DFT results

zinc blende ZnS by PET-MAD-S 1.6 (machine-learned potential) → conventional cell volume 156.6 Å³, number of formula units Z 4, volume per atom 19.58 Å³
indium gallium aluminum sulfide In2GaAlS6 in P-6m2, No. 187 by MACE-MPA-0 (machine-learned potential) → unit cell volume 212.1 Å³, number of formula units Z 1
La2AsS in P4/mmm, No. 123 by N12 → unit-cell volume 106.1 Å³, number of formula units Z 1, volume per atom 26.51 Å³
cadmium mercury telluride Cd3HgTe4 in Fmm2, No. 42 by PET-OMat-S (machine-learned potential) → unit-cell volume 1169 Å³, number of atoms in the cell 32
Sr-Pt-Al compound Sr2Pt9Al16 in Immm, No. 71 by DFT (r2SCAN) → unit-cell volume 919.1 Å³, number of formula units Z 2
calcium lead tin oxide Ca2PbSnO6 in P2_1/c, No. 14 by MACE-MPA-0 (machine-learned potential) → unit cell volume (20 atoms) 270.2 Å³, volume per atom 13.51 Å³
Cs2SrH4 in I4/mmm by WC → volume of the conventional unit cell 351.1 Å³, number of atoms in the cell 14
Hf3Ni2SiGe3 in Cm by DFT (r2SCAN) → unit-cell volume 282.0 Å³, number of atoms in the cell 18